| Crystal | Symmetry | System | Functional | Remark | Result |
|---|---|---|---|---|---|
| hexagonal Dy3BeCrS7 | P63, #173 | at 300 K | r2SCAN | - | median speed (heat carriers along the worst direction) 1.7 km/s; median lifetime (heat carriers along the worst direction) 15 ps |
| monoclinic Zn3Te2Se | Cc, #9 | F-for-Te substitution, site 4a at 0.38 0.08 0.14, in the growth that favours it most | r2SCAN+rVV10 with HSE06 band edges | - | formation energy with Fermi level in mid gap 1.66 eV |
| triclinic Ag7AlF12 | P-1, #2 | - | r2SCAN shifted to the HSE06 gap | - | refractive index at long wavelengths 2.52; electronic permittivity 6.37; birefringence at long wavelengths 1.158; birefringence at 589 nm 0.524; onset of direct absorption at 1 per μm 1.19 eV |
| rhombohedral Cs4MgF6 | R-3c, #167 | - | r2SCAN+rVV10 | - | volume 21.5 Å³/atom |
| monoclinic KBaBAs2O8 | Cc, #9 | - | r2SCAN | - | formation energy -2.13 eV/atom |
| tetragonal Sc4TiCo5 | P4/mmm, #123 | (110) face | RPBE | - | adsorption energy of H by RPBE -0.87 eV; adsorption energy of N by RPBE -1.93 eV; adsorption energy of H less that of N by RPBE 1.06 eV |
| tetragonal RbAgHgS2 | I-4m2, #119 | - | PBEsol | doubtful: the gap is so narrow that the bands may be inverted | mean electron effective mass 0.10 m_e |
| BaCaTe2 | R-3m | holes | HSE06 with spin–orbit coupling | - | Seebeck coefficient at 600 K (doping 1e+18 per cm³) 540 μV/K; Seebeck coefficient at 600 K (doping 1e+19 per cm³) 345 μV/K; Seebeck coefficient at 600 K (doping 1e+20 per cm³) 170 μV/K; Seebeck coefficient at 600 K (doping 1e+21 per cm³) 55 μV/K |
| monoclinic Tl2MnCl5 | Cm, #8 | - | r2SCAN+U+rVV10 | - | Curie temperature 51 K; mean field temperature 66 K; Curie Weiss temperature 66 K; magnon bandwidth 17 meV; spin wave stiffness 63 meV Å²; exchange stiffness 0.44 pJ/m |
| orthorhombic CaPdIn2 | Cmcm, #63 | (010) face, Ca termination above 2 In | r2SCAN | - | tensile surface stress averaged over directions 0.4 N/m |
| Pb0.943Cd0.057Se | Fm-3m, #225 | chemically disordered alloy | r2SCAN+rVV10 | - | formation energy -0.67 eV/atom |
| tetragonal V4MnRu | P4/mmm, #123 | - | r2SCAN | - | volume 13.1 Å³/atom |
| cubic WCrMnAl | F-43m, #216 | - | r2SCAN | - | mean Bader basin volume (W) 18.4 Å³; mean Bader basin volume (Cr) 12.4 Å³; mean Bader basin volume (Mn) 14.1 Å³; mean Bader basin volume (Al) 7.5 Å³ |
| monoclinic SrRhBi | P21/c, #14 | - | HSE06 | - | computed band gap with spin-orbit coupling 0.00 eV |
| monoclinic Rb3Na2AgF9 | C2/m, #12 | - | r2SCAN | - | site moments (Ag) 0.55 μB |
| tetragonal InGaAl2P4 | P-42m, #111 | +1.6% uniaxial strain along [001] | PBEsol | - | energy relative to the unstrained cell 1.315 meV/atom; uniaxial stress, positive in tension 1.254 GPa |
| cubic Fr2KErCl6 | Fm-3m, #225 | - | r2SCAN+rVV10 | - | formation energy -2.54 eV/atom |
| cubic MnAgAu2 | Fm-3m, #225 | - | r2SCAN | - | unscreened plasma energy of free electrons 6.15 eV; plasmonic quality −ε1/ε2 at 633 nm 0.77; sunlight absorbed by an opaque piece 27 %; daylight through a 10 nm film 31 %; mean interband ε2 from 800 to 2500 nm 49 |
| V3(PO4)2 | C2/m | - | r2SCAN+U | - | density 4.25 g/cm³ |
| PaOBr3 | C2/m | - | r2SCAN with spin–orbit coupling | - | valence spin splitting 0.00 meV; valence spin splitting coefficient α 0.00 eV Å; conduction spin splitting 0.00 meV; conduction spin splitting coefficient α 0.00 eV Å |
| triclinic Rb3In(IO3)6 | P-1, #2 | - | r2SCAN | - | elastic constant (C24) 2.6 GPa; elastic constant (C25) -2.4 GPa; elastic constant (C26) 1.6 GPa; elastic constant (C34) -0.3 GPa; elastic constant (C35) 1.3 GPa; elastic constant (C36) 6.1 GPa |
| Sc6Sb5As | C2/m | - | r2SCAN | - | electrons per atom (filled shells, Sc 3d) 1.8; band centre from the Fermi level (filled shells, Sc 3d) -2.24 eV; electrons per atom (filled shells, Sb 5s) 1.6; band centre from the Fermi level (filled shells, Sb 5s) -9.34 eV; electrons per atom (filled shells, Sb 5p) 4.0; band centre from the Fermi level (filled shells, Sb 5p) -2.49 eV |
| monoclinic Bi3AsSe3 | P21/m, #11 | n-type carriers | r2SCAN with spin–orbit coupling | The undoped crystal's own electrons and holes change the coefficient by 10 μV/K or more up to 10¹⁹ per cm³ at 300 K, up to 10¹⁹ at 600 K and up to 10²⁰ at 900 K, and the second set's often at heavier doping and lower temperature too. Those values hang on the gap, and on giving electrons and holes the same relaxation time. r2SCAN usually makes a gap too narrow. HSE06 gives these bands a gap of 0.04 eV | highest power factor over relaxation time (with a coefficient of at least 100 microvolt per K, 300 K) 9.1 ×10¹⁰ W/(m K² s); highest power factor over relaxation time (with a coefficient of at least 100 microvolt per K, 600 K) 28 ×10¹⁰ W/(m K² s) |
| cubic Ti7Co | Im-3m, #229 | - | PBEsol | - | formation energy 0.01 eV/atom |
| hexagonal MgVN2 | P63/mmc, #194 | - | PBEsol | - | volume 9.0 Å³/atom |
| UFe5Sn | Pnma | - | r2SCAN | - | nearest neighbours (Fe–Fe) 2.47 Å; nearest neighbours (Fe–Sn) 2.72 Å; nearest neighbours (U–Fe) 2.88 Å |
| rhombohedral In6SbO12 | R-3, #148 | - | r2SCAN | - | elastic constant (C15) -6.1 GPa |
| hexagonal Hf4SiC2P | P-6m2, #187 | - | r2SCAN | - | nearest neighbours (Hf–C) 2.30 Å; nearest neighbours (Hf–P) 2.61 Å; nearest neighbours (Hf–Si) 2.80 Å |
| orthorhombic Y2ZnTe | Cmcm, #63 | - | r2SCAN+rVV10 | - | magnetisation 0.047 T; spin polarisation at Fermi level 15 % |
| Be2SeS | P-4m2 | - | the study of doping limits (r2SCAN, against HSE06's band edges) | - | n-type doping limit below the conduction-band bottom 0.02 eV; p-type doping limit above the valence-band top -0.48 eV; lower doping limit -0.48 eV |
| LaNiP glass (atomic ratio La:Ni:P = 50:44:6) | - | - | r2SCAN | a learned potential made the glass | Kubo-Greenwood resistivity at 300 K 214 μΩ cm |
| monoclinic Na2CdZrS4 | P2/m, #10 | - | r2SCAN | - | mean electron effective mass 0.69 m_e |